| crystal | space group | theory | transport spin polarisation Pt (negative for minority spin) [%] | lowest intraband plasma frequency over all polarization directions [eV] | maximum directional plasma frequency ωp,max [eV] | ρ0λ [10⁻¹⁶ Ω m²] | ρλ along the best axis [10⁻¹⁶ Ω m²] | resistivity scaling figure of merit ρ0 × λ (worst axis) [10⁻¹⁶ Ω m²] |
|---|---|---|---|---|---|---|---|---|
| intermetallic Au3Cd | Pm-3m, No. 221 | r2SCAN | 0.00 | 8.56 | 8.56 | 9.0 | 9.0 | 9.0 |